Computed values

According to HSEsol, ordered Cd$_{0.5}$Zn$_{0.5}$PbO$_{2}$ [Imm2] (external pressure of 2.5 GPa) has a calculated direct gap E$_{g}$,dir of 2.322 eV.
According to DFT-PBEsol, HfTi3Si2C6 [P3m1] (-0.75% biaxial strain in the (0001) plane) has a volume per atom of 12.3 A^3/atom.
According to DFT-PBEsol, PdCu$_{2}$Cr [P4/mmm] (remark: without LO-TO splitting) has a highest optical phonon frequency at Γ of 257 cm⁻¹.
According to DFT-r2SCAN, RhBiLa$_{2}$O$_{6}$ [P2$_{1}$/c] has an average Bader volume of La of 18.3 Å^3, an average Bader volume of Bi of 16.6 Å^3, an average Bader volume of Rh of 12.2 Å^3 and an average Bader volume of O of 13.0 Å^3.
According to r2SCAN+rVV10, C$_{12}$H$_{6}$O$_{2}$Br$_{4}$ [C2] has a bulk modulus B$_{0}$ of 15 GPa.
According to DFT-r2SCAN, Rh$_{3}$CaGe$_{7}$ [R$\bar{3}$c] has a principal EFG component V$_{zz}$ at the Ca site of 1.16 ×10²¹ V/m², an EFG asymmetry (Ca) of 0.00, a modulus of the calcium nuclear quadrupole coupling e²Qq/h of 1.14 MHz, a highest nuclear quadrupole resonance frequency of calcium of 0.245 MHz, a principal EFG component V$_{zz}$ at the Rh site of -3.26 ×10²¹ V/m² and an EFG asymmetry (Rh) of 0.50.
According to DFT-r2SCAN, calcium sulfite [P2$_{1}$/c] (evaluated at temperature T = 600 K) has a lattice component of thermal conductivity (κ$_{l}$) of 1.9 W m-1 K-1, a κ$_{L}$ (isotopically pure) of 1.9 W m-1 K-1, a polycrystalline lattice thermal conductivity (100 nm grain size) of 1.7 W m-1 K-1, a phononic thermal diffusivity of 0.67 mm²/s, a constant-volume heat capacity of 2.83 MJ/(m³ K) and a specific-heat-weighted anharmonic phonon linewidth in percent of frequency of 4.9.
At the r2SCAN+rVV10 level, a film of Fe(110) on N-terminated Ta$_{2}$N(11$\bar{2}$1) (remark: this method failed its lab check) shows a work of separation W$_{sep}$ of 3.29 J m-2, a min(W$_{sep}$, 2γ_metal) of 3.29 J m-2 and a wetting angle of 81 degrees.